{"formula": "AlCaGa₃", "sg": "I4mm, No. 107", "case": "on the lattice of BaGa3Al", "xc": "HISS", "theoretical band gap [eV]": 0.00}
{"formula": "Hf2ON2", "sg": "P1", "xc": "DFT-r2SCAN", "distance to the next valence band [eV]": 0.12}